compound & symmetry & system & theory & remark & result & observed \\
\hline
Ag$_2$BiSbSe$_4$ & No. 74 & antimony-site vacancy (V$_\text{Sb}$) & r²SCAN with HSE06 band edges & - & (0/1−) charge transition level above the VBM 0.00 eV; (0/1−) charge transition level below the CBM 0.66 eV; (1−/2−) charge transition level above the VBM 0.00 eV; (1−/2−) charge transition level below the CBM 0.66 eV; (2−/3−) charge transition level above the VBM 0.01 eV; (2−/3−) charge transition level below the CBM 0.65 eV & - \\
NaSr$_2$InCl$_6$ & No. 146 & - & r²SCAN+rVV10 & - & formation energy relative to the convex hull 82 meV/atom; cohesive energy E$_c$ 3.86 eV atom⁻¹; mass density 2.85 g/cc & - \\
Ba$_3$Pt$_2$Zn$_2$As$_4$ & No. 164 & (01$\bar{1}$4) surface & r²SCAN & - & γ$_{surf}$ 0.59 J/m^2 & - \\
bixbyite-type samaria & - & - & r²SCAN & 4f levels left out & mass density 7.09 g/cc & density = 7310 kg/m³, or 7.31 g/cm³ (cubic) \\
C$_{12}$H$_{12}$O$_3$ & No. 2 & - & HSE & - & calculated E$_g$^dir 3.10 eV; calculated band gap with SOC 3.02 eV & - \\
RbLiS & No. 129 & at 300 K & r²SCAN & - & phonon frequency below which 50% of the heat is carried for a grain size of 100 nm 48 cm^-1; phonon frequency below which 90% of the heat is carried for a grain size of 100 nm 181 cm^-1 & - \\
NaLuMg6S8 & Immm & - & HSE & - & formation energy per atom -1.66 eV atom⁻¹ & - \\
Ta(BF4)F4 & C2/m & - & r²SCAN & - & net spin moment 0.00 Bohr magnetons per atom & - \\
YbP$_5$ & No. 4 & - & r²SCAN & - & magnetisation μ$_{0M}$ 0.001 T; spin polarisation at the Fermi level 30 % & - \\
Y$_2$GaSn & No. 38 & - & r²SCAN & - & mean ε2 over 800–2500 nm (interband only, no Drude term) 18 & - \\
moskvinite KNa$_2$YSi$_6$O$_{15}$ & - & substitutional fluorine on the oxygen site (F$_\text{O}$), site 16j at 0.19 0.09 0.08 & DD-RSH-CAM & - & (1+/1−) charge transition level above the VBM 7.45 eV; (1+/1−) charge transition level below the CBM 2.14 eV & - \\
Li$_3$Sr$_2$TaN$_4$ & No. 58 & - & HSE & - & calculated E$_g$ 3.16 eV & - \\
SnHfO$_3$ & No. 160 & -4.5% biaxial strain in the (0001) plane & GGA-PBEsol & - & static dielectric constant κ 29.5 & - \\
Pd$_2$AgS$_4$ & No. 10 & - & PBEsol+DMFT & - & long-time d-shell moment in the paramagnet (maximum over sites) 0.028 μB; largest instantaneous d-electron local moment 0.998 μB & - \\
Na$_2$LiAgSe$_2$ & No. 72 & - & r²SCAN shifted to the HSE06 gap & - & calculated offset of the absorption onset above the band gap 0.13 eV; E$_{onset}$ (direct absorption, α = 10/μm) 3.19 eV; α$_{dir}$(589 nm) 1.4 per μm; ideal PCE at 0.5 μm absorber thickness (direct transitions only) 21.6 % & - \\
CdInSbSe & No. 160 & - & r²SCAN+rVV10 & - & vibrational free energy at 50 K 20 meV/atom; vibrational free energy at 100 K 12 meV/atom; vibrational free energy at 200 K -17 meV/atom; vibrational free energy at 298 K -57 meV/atom; vibrational free energy at 600 K -225 meV/atom; vibrational free energy at 1000 K -508 meV/atom & - \\
amorphous Ge$_{22}$Te$_{23}$Se$_{55}$ & - & - & r²SCAN+rVV10 & a learned potential made the glass; this method failed its lab check; its conductivities tend to be low & AF thermal conductivity at 100 K 0.119 W m-1 K-1; AF thermal conductivity at 150 K 0.125 W m-1 K-1; AF thermal conductivity at 200 K 0.127 W m-1 K-1; AF thermal conductivity at 250 K 0.129 W m-1 K-1; AF thermal conductivity at 400 K 0.130 W m-1 K-1; AF thermal conductivity at 500 K 0.131 W m-1 K-1 & - \\
hexagonal lithium zinc antimonide & - & - & r²SCAN & - & stiffness coefficient c$_{11}$ 99.9 GPa; stiffness coefficient c$_{12}$ 42.8 GPa; stiffness coefficient c$_{13}$ 18.0 GPa; stiffness coefficient c$_{33}$ 106 GPa; stiffness coefficient c$_{44}$ 28.3 GPa & - \\
3R-niobium diselenide & - & - & DFT-LDA & - & electronic DOS in a window of about ±0.4 eV centered on the Fermi energy 0.742 states/eV per atom & - \\
CaMg2AsP & P3m1 & - & r²SCAN & - & bulk elastic modulus 58 GPa & - \\
YHfPt$_2$ & No. 123 & - & r²SCAN & - & average band velocity magnitude at E$_F$ 4.925 10⁵ m/s & - \\
YPd$_5$Si & No. 123 & neutral silicon-site vacancy (V$_\text{Si}$), 28-atom cell & r²SCAN & - & electronic DOS in a window of about ±0.4 eV centered on the Fermi energy 0.365 states/eV per atom & - \\
amorphous 56.5HfO$_2$·25.9TiO$_2$·8.8Al$_2$O$_3$·8.8La$_2$O$_3$ & - & - & r²SCAN+rVV10 & a learned potential made the glass & ρ 7.063 g/cc; Young's modulus 122.776 GPa; mean cation coordination number 6.113; mean bond length 2.117 angstrom; energy of formation ΔE$_f$ -3.599 eV atom⁻¹ & - \\
Ge0.633Hg0.367Te & R3m & random alloy & r²SCAN+rVV10 & - & energy of mixing 5.6 meV/atom; regular-solution coefficient of the mixing energy 0.049 eV per shared site; mass density 7.49 g/cc; departure of the cell volume from Vegard's law (positive if larger) 0.3 % & - \\
ScMnGa & No. 74 & - & r²SCAN & - & net spin moment 0.00 Bohr magnetons per atom & - \\
CuGeAsSe & No. 160 & - & r²SCAN & - & minimum optical phonon frequency ω$_{min}$ at the Γ point (imaginary modes negative) 56.57 cm^-1 & - \\
Au$_4$Zn$_3$ & No. 229 & - & r²SCAN & - & DOS(E$_F$) 0.29 per eV per atom & - \\
K$_2$HgO$_2$(001)/silicon(100) interface & - & - & r²SCAN+rVV10 with HSE06 band edges & - & ΔE$_v$ (K$_2$HgO$_2$ relative to Si) 0.0836 eV; ΔE$_c$ (K$_2$HgO$_2$ relative to Si) 2.25 eV & - \\
niobium carbide/aluminum phosphide (110) Schottky contact & - & - & r²SCAN with HSE06 band edges & this method failed a lab check: a barrier's change between two contacts on one III–V crystal; this method failed a lab check: a barrier's change between two nitrides or other such compounds on Si or Ge & φ$_{Bn}$ 0.53 eV; φ$_{Bp}$ 1.73 eV & - \\
BaSrHfO4 & I4mm & - & r²SCAN & - & formation energy per atom -3.42 eV atom⁻¹ & - \\
AgHg2InTe4 & I-42m & - & HSE06 + spin-orbit coupling & - & intrinsic a-axis conductivity per unit relaxation time (σ$_a$/τ) at T = 300 K 0.0083 ×10¹⁸ per Ω m s; intrinsic a-axis conductivity per unit relaxation time (σ$_a$/τ) at T = 600 K 0.21 ×10¹⁸ per Ω m s; intrinsic a-axis conductivity per unit relaxation time (σ$_a$/τ) at T = 900 K 0.73 ×10¹⁸ per Ω m s; σ$_{cc}$/τ at zero doping and T = 300 K 0.0085 ×10¹⁸ per Ω m s; σ$_{cc}$/τ at zero doping and T = 600 K 0.21 ×10¹⁸ per Ω m s; σ$_{cc}$/τ at zero doping and T = 900 K 0.73 ×10¹⁸ per Ω m s & - \\
strontium selenite & No. 11 & lithium interstitial defect (Li$_\text{i}$) & r²SCAN with HSE06 band edges & further charges may be stable & ZPL energy for hole capture by the 0 charge state 3.95 eV; Franck–Condon shift for hole capture at charge 0 1.52 eV; average vibrational quantum for hole capture by a center of charge 0 57 meV; HR factor S, lower limit (h⁺ capture, charge state 0) 26.9; classical barrier ΔE$_b$ for non-radiative hole capture in the 0 charge state 0.97 eV; emission peak energy for radiative hole capture in charge state 0 2.43 eV & - \\